When AuCs3HF (P21/m, no. 11) is calculated with r2SCAN+rVV10, the energy above the hull (EAH) is 57 meV/atom, the E_coh is 2.68 eV/atom, the ρ_calc is 4.95 g/cc and the SOC-corrected formation energy is -1.102 eV/atom. We ran r2SCAN on SnZnCu2S4 (Pmc21, no. 26) and found that its ρ_calc is 4.578 g/cc, its ⟨dNN⟩ is 2.303 Å, its a-axis lattice constant is 7.616 Å, its unit-cell edge length b is 6.620 Å and its c is 6.323 Å. In the lab, SnZnCu2S4 (tetragonal) shows a density of 4.55 g/cm³ (calculated from X-ray cell). When Ag3Au2 (Immm, no. 71) is calculated with PBEsol, the theoretical band-gap energy is 0.0 eV. When LiCa2NTe (C2/m) is calculated with HSE06, the c is 4.266 Å, the ρ_calc is 3.734 g/cc, the ⟨dNN⟩ is 2.478 Å and the mean nearest-neighbour (NN) distance of lithium for a coordination number of 2 is 2.133 Å. We ran vdW-DF-cx on a neutral Se vacancy (next to 1 Cd and 5 Sn) in CdSn4Se5 (I4) (30-atom cell, from the pure elements) (remark: doubtful: it includes the strain energy of another functional's geometry) and found that its ΔEf is 1.9 eV. We ran r2SCAN on PdWTi2 (P4/mmm, no. 123) and found that its width of the energy range where the principal components of Re ε differ in sign is 0.00 eV and its mean imaginary part of the interband dielectric function from 800 to 2500 nm is 42. We ran r2SCAN on RhCoMn2Ti2Ge2 (P-4m2, no. 115) and found that its energy above the hull (EAH) is 170 meV/atom, its E_coh is 4.64 eV/atom and its ρ_calc is 8.47 g/cc. We ran r2SCAN on SnInCo2Ir2Hf2 (P-4m2, no. 115) (at the lattice parameters of Hf2Ir2Co2ZnIn) and found that its ⟨dNN⟩ is 2.712 Å and its ⟨d⟩ from the Sn site to its 8 NNs is 2.713 Å. When TiAu2 (I4/mmm) (+2.4% uniaxial strain along [100], other dimensions held) is calculated with r2SCAN, the min. optical phonon freq. at Γ (imag. as negative) is 107.3 cm-1. We ran r2SCAN with spin–orbit coupling on IrCoNb2Ge2 (Pm, no. 6) and found that its valence-band spin splitting Δv is 0.00 meV, its α (VB spin splitting) is 0.08 eV Å and its spin splitting of the conduction band is 0.00 meV. When the (110) surface plane of Ga2SiO5 (Pnnm, no. 58) (against: GaAs) is calculated with HSE06, as a correction to r2SCAN+rVV10, the surface ionization energy (HSE06) is 10.10 eV and the surface HSE06 electron affinity is 4.95 eV. When HfScMg (P4/nmm, no. 129) is calculated with PBEsol, the formation energy per atom is 0.0 eV/atom. We ran r2SCAN+rVV10 on powellite (MoCaO4) (remark: doubtful) and found that its direction-averaged hole mass mh (harmonic mean) is 2.101 m0. When InMnCdBr5 (C2/c, no. 15) is calculated with r2SCAN+U+rVV10, the theoretical band-gap energy is 2.8 eV. We ran r2SCAN on Sc6YSe8 (Fm-3m, no. 225) and found that its electric field gradient (EFG) Vzz at yttrium nuclei is 0.00 ×10²¹ V/m², its electric field gradient (EFG) Vzz at scandium nuclei is -0.44 ×10²¹ V/m², its asymmetry parameter of the electric field gradient at Sc is 0.24, its magnitude of CQ(Sc) is 2.37 MHz and its highest zero-field quadrupole resonance frequency of the Sc nuclei is 0.504 MHz. We ran r2SCAN on CrRb2Br4 (I4/mmm, no. 139) and found that its magnetic moment is 0.6 μ_B/atom. When Bi3O2S3 (I4/mmm, no. 139) is calculated with r2SCAN+rVV10, the electric field gradient (EFG) Vzz at oxygen nuclei is 0.68 ×10²¹ V/m², the asymmetry parameter of the electric field gradient at O is 0.85, the magnitude of CQ(O) is 0.418 MHz and the highest zero-field quadrupole resonance frequency of the O nuclei is 0.113 MHz. When BeAs2 (I41/amd) (temperature: 300) is calculated with Boltzmann equation in PET-MAD, on a structure that the potential relaxed and DFT didn't, the directionally averaged lattice contribution to the thermal conductivity at room temperature (MLFF + BTE) is 72.87 W/(m·K), the largest eigenvalue of the κl tensor at room temperature (MLIP + BTE) is 89.56 W/(m·K), the lattice thermal conductivity along the least conductive direction at room temperature (BTE, machine-learned potential) is 39.49 W/(m·K), the κL,max/κL,min at room temperature (MLIP, BTE) is 2.27, the mean phonon thermal conductivity κph at room temperature for isotopically pure material (Boltzmann transport, machine-learned force field) is 72.87 W/(m·K) and the average phonon linewidth-to-frequency ratio at room temperature from the Boltzmann transport equation with a machine-learned interatomic potential is 0.31 %. We ran dielectric-dependent PBE0 on amorphous Ti0.8Pr0.2O1.9 on GaN (remark: a learned potential made the glass; 4f levels left out) and found that its theoretical Eg,ins is 4.691 eV. When the (110) surface plane of Ta2O5 (Pbam, no. 55) (O-terminated, with O and Ta beneath) is calculated with r2SCAN, the energy of filled surface states above the top of the valence band is 1.17 eV and the average surface stress (fxx + fyy)/2 (positive in tension) is 0.4 N/m. We ran r2SCAN on ScPtAgO4 (Imma, no. 74) and found that its energy above the hull (EAH) is 91 meV/atom, its E_coh is 5.05 eV/atom, its ρ_calc is 7.53 g/cc and its SOC-corrected formation energy is -1.644 eV/atom. When SrNa2Se2 (P-3m1, no. 164) is calculated with HSE06, the direction-averaged hole mass mh (harmonic mean) is 1.321 m0. We ran r2SCAN+rVV10 on TaNaSe2 (P63/mmc, no. 194) (elements: metals) and found that its formation energy of the most stable exchange antisite pair is 5.58 eV. When SrB2S4 (Cc) is calculated with r2SCAN, the m*_DOS (electrons) is 1.9 m0, the effective density of states in the conduction band at room temperature is 6.8e+19 per cm³, the energy offset of the second conduction band from the first is 0.47 eV, the effective mass of holes is 2.0 m0, the mdh* is 2.1 m0 and the 300 K effective density of valence-band states NV is 7.7e+19 per cm³.